Task: estimate the MACE-MPA-0 (machine-learned potential) result for Al5 Mo1 Nb1 Pt1 (Pmm2, orthorhombic).
Answer: unit-cell volume 121.7 Å³ and number of formula units Z 1

Task: estimate the r²SCAN result for Al5 Ge1 Ru4 (Cmmm, orthorhombic).
Answer: unit-cell volume 270.3 Å³ and number of formula units Z 2

Task: estimate the GGA-PBEsol result for Rb2ZrI3Br3 (R-3m).
Answer: conventional cell volume (hexagonal axes) 2059 Å³, number of atoms in the cell 54 and volume per atom 38.14 Å³

Task: estimate the SevenNet-l3i5 (machine-learned potential) result for F1 Na1 O3 (P2$_{1}$3, cubic).
Answer: cell volume 283.7 Å³ and number of atoms in the cell 20

Task: estimate the BEEF-vdW result for O6 Pd1 Y2 Zn1 (R-3, rhombohedral).
Answer: unit cell volume (hexagonal axes) 369.9 Å³, number of formula units Z 3 and volume per atom 12.33 Å³

Task: estimate the OFR2 result for ZrTi2C (Cmmm).
Answer: conventional cell volume (Z = 2) 125.6 Å³ and volume per atom 15.70 Å³

Q: What does r²SCAN give for Be1 S3 Zn2 (R3m, rhombohedral)?
A: The unit cell volume (hexagonal axes) is 321.3 Å³ and the number of atoms in the cell is 18.

Task: estimate the r²SCAN result for Ge1 Hf1 O8 Pb1 Si1 (P-1, triclinic).
Answer: volume of the conventional unit cell (Z = 1) 129.7 Å³

Task: estimate the MACE-MPA-0 (machine-learned potential) result for Pb6HgZnSe8 (P2/m).
Answer: volume of the unit cell (16 atoms) 482.8 Å³

Task: estimate the r2SCAN+U result for Cu2 O3 Zn1 (I-4m2, tetragonal).
Answer: volume of the conventional unit cell (Z = 2) 133.8 Å³

Q: What does r2SCAN+rVV10 give for C2 N2 Se2 Sn1 (P-1, triclinic)?
A: The conventional cell volume (14 atoms) is 294.8 Å³ and the volume per atom is 21.06 Å³.

Q: What does BEEF-vdW give for C4 Ge2 Pb3 Sn3 (Cm, monoclinic)?
A: The volume of the unit cell is 534.7 Å³, the number of formula units Z is 2 and the volume per atom is 22.28 Å³.

Task: estimate the SCAN result for Al1 Mg1 (P-6m2, hexagonal).
Answer: unit cell volume 38.43 Å³, number of formula units Z 1 and volume per atom 19.21 Å³

Task: estimate the r²SCAN result for Be1 P4 Zn1 (Pbca, orthorhombic).
Answer: volume of the conventional unit cell 855.8 Å³, number of atoms in the cell 48 and volume per atom 17.83 Å³

Q: What does r²SCAN give for A15 Zr$_{3}$Au?
A: The unit cell volume (8 atoms) is 167.1 Å³.

Q: What does HSE give for PtGe (P3m1)?
A: The volume of the conventional unit cell is 111.7 Å³ and the number of atoms in the cell is 6.

Task: estimate the PET-MAD-S 1.6+D3(BJ) (machine-learned potential) result for Al2 As1 P1 (P-4m2, tetragonal).
Answer: cell volume 171.0 Å³, number of formula units Z 2 and volume per atom 21.38 Å³

Task: estimate the LDA result for Ga2 In1 O6 Sc1 (R3, rhombohedral).
Answer: cell volume (hexagonal axes) 316.2 Å³, number of atoms in the cell 30 and volume per atom 10.54 Å³

Task: estimate the r²SCAN result for Y10Pt5Sn (P4/nbm).
Answer: cell volume 800.0 Å³ and number of atoms in the cell 32

Q: What does HSE12s give for Al1 N1 Sr1 (P4/nmm, tetragonal)?
A: The volume of the conventional unit cell is 111.4 Å³, the number of formula units Z is 2 and the volume per atom is 18.56 Å³.

Q: What does GGA-PBEsol give for F6 Li2 Nb1 (P-31m, trigonal)?
A: The conventional cell volume is 97.16 Å³ and the number of atoms in the cell is 9.

Q: What does r2SCAN+U give for Co1 K2 O6 Se2 (C2/m, monoclinic)?
A: The cell volume V (Z = 2) is 326.7 Å³ and the volume per atom is 14.85 Å³.

Task: estimate the MACE-MPA-0 (machine-learned potential) result for Be1 Cd7 S6 Se2 (P3m1, trigonal).
Answer: conventional cell volume (16 atoms) 409.8 Å³

Q: What does PET-MAD-S 1.6 (machine-learned potential) give for Mg2 S1 Se1 (I-42d, tetragonal)?
A: The cell volume is 391.6 Å³ and the number of formula units Z is 4.

Task: estimate the r2SCAN0 result for bcc elemental iron (Im-3m, cubic).
Answer: volume of the unit cell (2 atoms) 24.50 Å³ and volume per atom 12.25 Å³

Task: estimate the WC result for B2 ruthenium monoaluminide.
Answer: volume of the unit cell (2 atoms) 26.57 Å³

Q: What does PET-OMat-S (machine-learned potential) give for Bi1 Mg5 (P-62m, hexagonal)?
A: The conventional cell volume is 146.6 Å³ and the number of atoms in the cell is 6.

Task: estimate the r2SCAN+rVV10 result for Ag1 B12 H12 (P-1, triclinic).
Answer: unit cell volume (Z = 2) 453.5 Å³

Q: What does r²SCAN give for tricopper silicide (P6$_{3}$/mmc, hexagonal)?
A: The unit cell volume is 93.14 Å³ and the number of atoms in the cell is 8.

Task: estimate the r²SCAN result for C1 N2 O4 Pr2 Si1 (P-1, triclinic).
Answer: cell volume V (20 atoms) 272.0 Å³

Task: estimate the PBE+D3(BJ) result for W3NbSSe7 (P3m1).
Answer: cell volume 237.8 Å³ and number of formula units Z 1

Q: What does r2SCAN+rVV10 give for Ca1 La1 Ni2 (R3m, rhombohedral)?
A: The volume of the unit cell (hexagonal axes) is 305.8 Å³ and the number of formula units Z is 3.